Calculated properties

We ran r²SCAN on a neutral P vacancy in CrP (Pnma) (P-rich) and found that its E_form is 2.8 eV. We ran r2SCAN+rVV10 on face-centered cubic Pd(111) on a monoclinic CaGa4O7(100) substrate (remark: this method failed a lab check: work of separation) and found that its interfacial work of separation is 1.80 J/m^2. We ran r2SCAN with HSE06 band edges on a native Ca interstitial (Ca_i) in rhombohedral ordered Sr0.5Ca0.5F2 (R-3m) (at the chemical potential limit most favorable to the defect) (remark: further charges may be stable) and found that its formation energy ΔEf with the Fermi level at the center of the bandgap is -2.36 eV. When a Pt/InAlP2(001) Schottky junction is calculated with r2SCAN with HSE06 band edges (remark: this method failed a lab check: a barrier's change between two contacts on one III–V crystal; this method failed a lab check: a barrier's change between two nitrides or other such compounds on Si or Ge), the Ec − EF at the interface is 1.18 eV and the EF − Ev at the interface is 1.05 eV. When monoclinic Ca1 Mg3 Zn1 (P2_1/m) is calculated with r²SCAN, the R at λ = 450 nm is 75 %, the R at λ = 550 nm is 76 %, the R at λ = 633 nm is 76 % and the R at λ = 650 nm is 76 %. We ran r2SCAN+rVV10 on K3CePu2Se6 (C2/m) and found that its convex hull distance ΔE_hull is 0.0 meV per atom, its cohesive energy is 4.46 eV atom⁻¹, its D_calc is 5.55 g/cm3 and its spin-orbit-corrected formation energy per atom is -1.880 eV atom⁻¹. When Cs2 Te1 (Pnma) is measured, the band gap is 3.2 eV (p-type). When orthorhombic Cs2 Te1 (Pnma) is calculated with G0W0 with spin-orbit coupling, the calculated bandgap energy is 3.4 eV. When HfCuSi2 (P4/nmm) (+2.4% biaxial strain in the (001) plane) is calculated with HSE06, the mean atomic volume is 16 Å³ per atom. We ran r2SCAN+U on Ti3GeO7 (P21/m) and found that its calculated bandgap energy is 2.2 eV. Experimentally, LiCl (Fm-3m) has a formation enthalpy of -408 kJ/mol (cubic). We ran MS2 on B1 LiCl and found that its formation energy is -1.9 eV atom⁻¹. We ran r²SCAN on CrNiRhIr (Pmm2) and found that its m(Cr) is 2.25 Bohr magnetons, its m(Ni) is -0.88 Bohr magnetons, its m(Rh) is -0.47 Bohr magnetons and its m(Ir) is -0.47 Bohr magnetons. We ran r²SCAN on orthorhombic B1 Cs1 Na2 O11 P2 Y2 (Cmcm) and found that its B NQCC (absolute value) is 2.54 MHz, its highest nuclear quadrupole resonance frequency of boron is 1.27 MHz, its EFG tensor eigenvalue Vzz for P is 0.68 ×10²¹ V/m² and its EFG asymmetry parameter η at the P site is 0.84. When BN (P-6m2) is calculated with r2SCAN+rVV10 shifted to the HSE06 gap, the photon energy hν at the 1 per micron onset of direct absorption is 5.86 eV, the calculated E_onset − Eg is 0.20 eV, the photon energy hν at the 10 per micron onset of direct absorption is 6.05 eV, the 589 nm absorption coefficient due to k-conserving transitions is 0.00 per μm and the ideal PCE at 0.5 μm absorber thickness (direct transitions only) is 0.0 %. When hexagonal Cu4 Ge2 Hf3 (P-62m) is calculated with r²SCAN, the free-carrier plasma energy without interband screening is 2.42 eV, the first (lowest) plasmon energy is 17.01 eV, the total solar absorptance of an opaque surface is 49 %, the daylight transmission at 10 nm thickness is 21 %, the width of the energy range where the principal components of Re ε differ in sign is 0.00 eV and the average interband ε₂ between 800 and 2500 nm is 26. When Zr5Pt (Cmmm) is calculated with r²SCAN, the worst-axis resistivity scaling figure of merit ρ0 × λ is 23.2 ×10⁻¹⁶ Ω m². We ran r2SCAN+rVV10 with HSE06 band edges on P63/mmc Cr2AlC(0001) on Fddd Sc2S3(001) (remark: this method failed a lab check: a barrier's change between two metals on one substrate) and found that its Ec − EF at the interface is 0.20 eV and its EF − Ev at the interface is 1.73 eV. When tetragonal Ba1 Cr1 Li2 O4 (I-42m) (magnetic moments in a 90° spiral) is calculated with PBEsol, the magnetic moment per atom is 0.0 μB per atom. When BiGa2BO6 (C2/c) is calculated with r²SCAN, the Ga 4p orbital occupancy per atom is 0.8, the mean energy of the filled gallium 4p states measured from the valence band edge is -3.84 eV, the B 2p orbital occupancy per atom is 1.0, the mean energy of the filled boron 2p states measured from the valence band edge is -5.24 eV, the O 2p orbital occupancy per atom is 4.9 and the mean energy of the filled oxygen 2p states measured from the valence band edge is -2.67 eV. We ran the study of a defect in HSE06 (with r2SCAN's lattice and size correction) on a S vacancy defect (v_S) in monoclinic Cs3 Hg1 In1 S3 Te1 (P2_1/c) and found that its EC − ED (HSE06) is 1.81 eV, its defect acceptor charge transition level (CTL) relative to EV from the HSE06 hybrid functional is 2.19 eV and its distance of the deepest anion-vacancy transition level from the closest band edge in HSE06 is 0.65 eV. When rhombohedral Be1 Co3 Si4 (R-3m) is calculated with r2SCAN with the coupling to phonons, the electronic specific heat coefficient γ calculated with r2SCAN is 11.00 mJ/(mol K²). We ran r²SCAN on Y4IrCu3 (Pmm2) and found that its imaginary part of the interband dielectric function at 3 eV is 9.2 and its imaginary part of the interband dielectric function at 5 eV is 5.5. When monoclinic Bi1 Cs1 K1 Sc1 Se4 (P2/m) is calculated with PBEsol (remark: doubtful), the electron effective mass m* is 0.37 mₑ. We ran HSE06 on tetragonal Cl5 Cs2 I1 Tc1 (I4mm) and found that its calculated minimum direct band gap is 2.62 eV. When F on S's site in hexagonal Ga2S3 (P61) (site 6a at 0.01 0.67 0.71, in the growth that favours it most) is calculated with r2SCAN with HSE06 band edges, the defect formation energy ΔHD,q (q = +1, EF = EV) is -0.64 eV, the defect formation energy ΔHD,q (q = 0, EF = EV) is 1.46 eV, the defect formation energy ΔHD,q (q = -1, EF = EV) is 3.11 eV, the defect formation energy ΔHD,q (q = -2, EF = EV) is 6.26 eV and the defect formation energy ΔHD,q (q = -3, EF = EV) is 9.33 eV.